Compound  Space group  System  Method  Remark  Result
monoclinic NbTaHf22O24N16  Pm, #6  (010) face  r2SCAN  -  surface energy 1.31 J/m2
monoclinic Li2AlO4B  P21/c, #14  absolute temperature 600 K  r2SCAN  -  upper cut-off frequency enclosing 50% of the integrated spectral thermal conductivity κ(ω) 73 cm⁻¹; upper cut-off frequency enclosing 90% of the integrated spectral thermal conductivity κ(ω) 201 cm⁻¹
hexagonal Sr3SbBO3  P63/mmc, #194  B vacancy  r²SCAN with HSE06 band edges  -  (0/−) level relative to the valence band maximum 0.07 eV; (0/−) level's depth below the conduction band minimum 2.85 eV; (−/2−) level relative to the valence band maximum 0.84 eV; (−/2−) level's depth below the conduction band minimum 2.08 eV; (2−/3−) level relative to the valence band maximum 1.26 eV; (2−/3−) level's depth below the conduction band minimum 1.66 eV
monoclinic ZnGaInO4  P2/m, #10  complex formed by a Sn-for-In substitution and the Zn vacancy, alloy with ordered site occupancy  PBE0  the host may rearrange around Sn_In–v_Zn(+1); Sn_In–v_Zn can rearrange into a lower defect  metastable (+/0) level relative to the valence band maximum 1.25 eV
Ti2AlSb3  P-4m2  -  r2SCAN  -  ρλ figure of merit along the worst transport axis 96.8 ×10⁻¹⁶ Ω m²
ScPSe2S2  P-1  -  r²SCAN+rVV10 shifted to the HSE06 gap  -  calculated E_onset − Eg 0.26 eV; direct absorption onset at α = 10 μm⁻¹ 3.22 eV; α_dir(589 nm) 0.33 per μm; photovoltaic efficiency limit of a 0.5 μm film from direct optical transitions 14.9 %
Ac2Ni2Ga  Immm  (010) surface, no spin  r2SCAN  -  work function φ 3.23 eV
triclinic C3H9ClN4O7  P-1, #2  -  HSE06  -  calculated minimum direct band gap 3.89 eV; calculated band gap with SOC 3.85 eV
Mg2CdZnO4  P-4m2  Ag substituting for Zn, 1 in 8  LDA  -  net magnetic moment of the simulation cell (spin only) 1.002 μ_B; largest atomic spin magnetic moment 0.325 μ_B
tetragonal Cu8Rh  I4/mmm, #139  -  r2SCAN  -  λe-ph 0.13; share of the total EPC constant due to the three lowest-frequency phonon branches 25 %; superconducting Tc 0.00 K; anisotropic Tc 0.00 K; Sommerfeld constant γ including the electron-phonon factor (1 + λ) 9.4 mJ/(K² mol of formula units); electronic density of states N(EF) for both spin directions 0.39 per eV per atom
tetragonal PdTl2I4  P4/mmm, #123  -  r²SCAN+rVV10 shifted to the HSE06 gap  -  ordinary refractive index at 589 nm 2.77; refractive index for 589 nm light polarised parallel to the c-axis 2.29
Ca3In2As4  Pnnm  Ca on In's site, in the growth that favours it most  r²SCAN+rVV10 with HSE06 band edges  -  defect formation enthalpy with the Fermi energy at midgap 0.55 eV
tetragonal AlNi2Zr2Sb  I-42d, #122  absolute temperature 300 K  r2SCAN  -  third-order force as a percentage of the second-order force for classical thermal displacements 12; percent of heat-carrying phonon scattering due to four-phonon processes 3; coherence contribution to lattice thermal conductivity in percent 2
tetragonal CdZnK6H10  I-42m, #121  (001) in-plane biaxial strain of +2%  r2SCAN  -  unit-cell parameter a 7.678 Å; unit cell dimension c 11.26 Å; mass density 2.113 g/cm³; average distance from each atom to its closest neighbor 2.174 Å; shortest H–X distance (X in the first shell) 1.652 Å; maximum first-shell H–neighbour separation r_max 2.821 Å
hexagonal MnHfB4  P6/mmm, #191  -  r2SCAN  -  modulus of rigidity 204 GPa; Young's modulus (Y) 471 GPa; Poisson ratio 0.16; mass density 8.64 g/cm³; modulus of hydrostatic compression 223 GPa; universal anisotropy index A^U 0.32
trigonal In3Sc9N2  P-3m1, #164  -  HISS  -  calculated band gap 0.00 eV
LaPdxNi1−xGe2 (x = 0.25)  Cmcm, #63  random solid solution  r2SCAN  -  cell volume per atom 19.8 Å3/atom
P-3m1 Ti2O(01-11) on P3221 SiO2(01-11)  -  -  r²SCAN+rVV10  -  shortest nearest-neighbor distance across the interface 2.03 Å
angelellite (Fe4O11As2)  -  -  r²SCAN+U  -  C44 64.8 GPa; C55 71.1 GPa; C66 58.6 GPa; C14 8.4 GPa; C15 -8.2 GPa; C16 -5.4 GPa
α-FeP4  -  O-for-P substitution, Wyckoff position 4e at (0.35, 0.11, 0.15)  r²SCAN with HSE06 band edges  -  number of unpaired electrons in the +1 charge state 0.00; number of unpaired electrons in the 0 charge state 1
tetragonal AlGaCaSe4  I-4, #82  -  r2SCAN  -  calculated minimum direct band gap 3.32 eV
cubic IrK2CsH6  Fm-3m, #225  -  r2SCAN  -  convex hull distance ΔE_hull 43 meV per atom; E_coh 2.77 eV/atom; mass density 4.11 g/cm³; DFT+SOC formation energy -0.415 eV/atom
orthorhombic AlScY  Cmcm, #63  -  r2SCAN  -  Vzz(Y) 2.03 ×10²¹ V/m²; Y quadrupolar asymmetry parameter ηQ 0.61; Vzz(Sc) 2.03 ×10²¹ V/m²; Sc quadrupolar asymmetry parameter ηQ 0.73; absolute value of the nuclear quadrupole coupling constant of scandium 10.8 MHz; highest-frequency Sc NQR line 2.18 MHz
NbN (100) contact to GaS monolayer  -  -  r²SCAN+rVV10 with HSE06 band edges  this method failed a lab check: a barrier's change between two contacts, against spectra  Schottky barrier height for electrons 0.328 eV; Schottky barrier height for holes 2.946 eV